LaScSb (space group I4/mmm); r2SCAN+rVV10, with faces that a learned potential relaxed and DFT didn't; formation energy of a 5 nm nanoparticle from MLIP-relaxed slabs (no DFT relaxation): -0.798 eV atom⁻¹